{"formula": "CdGaON", "sg": "Pca2₁, no. 29", "case": "V_{O} defect", "xc": "r2SCAN with HSE06 band edges", "remark": "further charges may be stable", "trap level Et − Ev (2+/0) [eV]": 0.93, "trap depth Ec − Et (2+/0) [eV]": 0.73}
{"formula": "yttrium carbide Y₃C₄", "sg": "P4/mnc, no. 128", "case": "C–Y exchange defect, charge: 0", "xc": "r2SCAN meta-GGA", "remark": "ends as another defect, in which an exchanged atom lies far from the site that it was given", "antisite pair formation energy (nearby sites) [eV]": 4.44}
{"formula": "Y2Pt2Si3", "sg": "Cmcm", "xc": "r2SCAN meta-GGA", "Fermi-level density of states [per eV per atom]": 0.35}
{"formula": "Ba2FeSbS5", "sg": "Pnma", "xc": "r2SCAN+rVV10", "RMS atomic displacement (Ba, a axis, 298 K) [Å]": 0.110, "square root of the b-axis mean-square displacement of Ba at 298 K [Å]": 0.102, "u_rms of Ba along c at 298 K [Å]": 0.113, "RMS atomic displacement (Fe, a axis, 298 K) [Å]": 0.101, "square root of the b-axis mean-square displacement of Fe at 298 K [Å]": 0.102, "u_rms of Fe along c at 298 K [Å]": 0.100}